Calculated properties

According to r²SCAN+U, Ca3Fe2O7 (Cmc21) has a V_zz(Fe) of -2.00 ×10²¹ V/m² and an EFG asymmetry parameter η at the Fe site of 0.13.
According to r²SCAN+rVV10, a (100)-oriented surface of ordered Sc0.75Ga0.25N (Pm-3m, no. 221) has a γ_surf of 1.31 J m-2.